α-gadolinium | r²SCAN | mean atoms-in-molecules (AIM) basin volume for Gd 33.9 Å3